Simulation summary

formula; symmetry; system; method; remark; result
AgScCr2O8; I-4m2; -; HSE06; -; "calculated lowest direct bandgap 1.77 eV; calculated band gap with SOC 1.74 eV"
PdLaRbO3; C2/m, No. 12; -; r2SCAN; -; "electron DOS effective mass 1.7 mₑ; effective density of states at the conduction band edge at 300 K 5.8e+19 cm⁻³; energy separation to the next conduction band 0.11 eV; hole effective mass 3.3 mₑ; valence band DOS mass 6.7 mₑ; 300 K effective density of valence-band states NV 4.3e+20 cm⁻³"
SrMg(100) [Pm-3m]/LiI(100) [Fm-3m] interface; -; -; r2SCAN+rVV10; this method failed a lab check: work of separation; work of separation 0.27 J m-2
CuK2CsF6; P2_1/c, No. 14; -; r2SCAN; -; volume 17.8 Å³/atom
Al2TiHf; P4/mmm, No. 123; neutral Ti antisite on the Hf site (TiHf), 32-atom supercell, referenced to the pure elements; r2SCAN+SOC; doubtful: it includes the strain energy of another functional's geometry; formation energy E_f -0.06 eV
Ru4NiTi5; P4/mmm, No. 123; -; r2SCAN; -; "average QTAIM charge of Ti 1.42 e; average QTAIM charge of Ni -1.22 e; average QTAIM charge of Ru -1.47 e"
WFe4Ge; Imma; -; r2SCAN; -; magnetization M 0.00 μB per atom
CuRh2Ba2; Immm, No. 71; -; r2SCAN; -; compression modulus 52 GPa